First-principles data

Q: What does GW (G0W0@PBE) give for NaCl-type LiI (under 2 GPa pressure)?
A: The calculated energy gap is 6.0 eV.
As measured, LiI (NaCl structure, Fm-3m) at ambient pressure has a band gap of 6.1 eV.

Task: estimate the GGA-PBEsol result for zinc-blende BeSe (ε = +1.5% along [111], all other strain components zero).
Answer: calculated energy gap 2.4 eV
Experimentally, unstrained BeSe (F-43m) has a band gap of 4.2 eV.